First-principles data

At the r2SCAN level, the N-Ti pair (N(O)–Ti(Ga)) in beta-Ga2O3 shows a lowest total energy found for defects 3.41 Å apart minus that of the nearest pair in the 0 charge state of 0.59 eV, a lowest total energy found for defects 3.48 Å apart minus that of the nearest pair in the 0 charge state of 0.72 eV, a lowest total energy found for defects 3.61 Å apart minus that of the nearest pair in the 0 charge state of 0.59 eV and a lowest total energy found for defects 4.5 Å apart minus that of the nearest pair in the 0 charge state of 0.71 eV.